Simulation summary

| Compound | Symmetry | Theory | Remark | Result |
|---|---|---|---|---|
| AlB2-type chromium diboride | - | PET-OMat-S (machine-learned potential) | - | unit cell volume 22.67 Å³; number of formula units Z 1 |
| BiInF8 | C2/m | HSE06+D3 | - | unit cell volume (40 atoms) 729.2 Å³ |
| wolframite InTaO4 | P2/c | SevenNet-0 (machine-learned potential) | - | unit cell volume 150.4 Å³; number of atoms in the cell 12; volume per atom 12.53 Å³ |
| Tl4Mg3F10 | I4/mmm | HSE06+D3 | - | unit cell volume (34 atoms) 496.1 Å³; volume per atom 14.59 Å³ |
| rock-salt sodium bromide | - | PBE | - | unit cell volume 218.4 Å³; number of formula units Z 4 |
| Ca2SeTe | R-3m | PBEsol | - | unit cell volume (hexagonal axes) 337.2 Å³; number of formula units Z 3 |
| MAX-phase V2CGe | - | HSE06 | - | unit cell volume 91.77 Å³; number of atoms in the cell 8 |
| Cu3Sn2S2 | R-3m | SG4 | - | unit cell volume (hexagonal axes) 355.1 Å³; number of formula units Z 3 |
| Sr2RhGaN | P4/mmm | optPBE-vdW | - | unit cell volume (Z = 1) 113.5 Å³; volume per atom 22.71 Å³ |
| B5PAs2Sb2 | Imm2 | MS2 | - | unit cell volume 296.4 Å³; number of formula units Z 2 |
| Mo4C2SiGe | P-6m2 | TM | - | unit cell volume 103.0 Å³; number of formula units Z 1 |
| MgZn2Ge3 | Cmmm | PET-OMat-S (machine-learned potential) | doubtful: it relaxed to a cell whose proportions differ from the given one's by over 8% | unit cell volume 221.1 Å³; number of atoms in the cell 12 |
| Li2Pd | P6/mmm | PBEsol | - | unit cell volume 40.55 Å³; number of formula units Z 1 |
| ZrTiNb8 | P4/mmm | r2SCAN | - | unit cell volume 183.9 Å³; number of atoms in the cell 10 |
| V3AlC | Pm-3m | r2SCAN | - | unit cell volume 63.75 Å³; number of formula units Z 1 |
| Hf3ZnN | Pm-3m | MS1 | - | unit cell volume (5 atoms) 82.58 Å³ |
| CdZnSe2 | R3m | Stillinger-Weber (force field) | - | unit cell volume (hexagonal axes) 301.0 Å³; number of formula units Z 3; volume per atom 25.08 Å³ |
| HfZrPd4 | F-43m | vdW-DF | - | unit cell volume (24 atoms) 434.8 Å³ |
| NaBi3 | Pm-3m | r2SCAN | - | unit cell volume 120.0 Å³; number of atoms in the cell 4; volume per atom 29.99 Å³ |
| CaAlGeH | R-3m | r²SCAN+rVV10 | - | unit cell volume (hexagonal axes) 869.8 Å³; number of formula units Z 12 |
| LuCuO2 | P63/mmc | optB88-vdW+U | - | unit cell volume 117.4 Å³; number of atoms in the cell 8; volume per atom 14.67 Å³ |
| Cd5ZnS5Se | P3m1 | Stillinger-Weber (force field) | - | unit cell volume (Z = 1) 291.8 Å³ |
| Ga4Al2N4SbP | Cm | PBEsol | - | unit cell volume (24 atoms) 347.8 Å³ |
| SrFI | P4/nmm | LDA | - | unit cell volume 145.9 Å³; number of atoms in the cell 6 |
| Li(H2SeO3)(HSeO3) | Pc | r²SCAN+D4 | - | unit cell volume (Z = 2) 253.2 Å³; volume per atom 10.55 Å³ |
| Ca2BiTaO6 | P4/mmm | MACE-MPA-0 (machine-learned potential) | - | unit cell volume (Z = 1) 151.8 Å³; volume per atom 15.18 Å³ |
| Sc8AsPBi6 | Immm | PET-MAD-S 1.6 (machine-learned potential) | - | unit cell volume 806.0 Å³; number of formula units Z 2; volume per atom 25.19 Å³ |
| BaMg2P2 | P-3m1 | PET-OMat-S+D3(BJ) (machine-learned potential) | - | unit cell volume (Z = 1) 122.3 Å³; volume per atom 24.45 Å³ |
| B2 YZn | Pm-3m | CHGNet 0.3.0 (machine-learned potential) | - | unit cell volume (Z = 1) 46.17 Å³ |
| vacancy-ordered double perovskite dipotassium hexabromoplatinate | - | rev-vdW-DF2 | - | unit cell volume 1083 Å³; number of atoms in the cell 36; volume per atom 30.08 Å³ |
| AgCuSnTe3 | P21/m | PBEsol | - | unit cell volume (Z = 2) 304.0 Å³ |
| WIr2Ti | P4/mmm | r2SCAN | - | unit cell volume (Z = 1) 59.57 Å³; volume per atom 14.89 Å³ |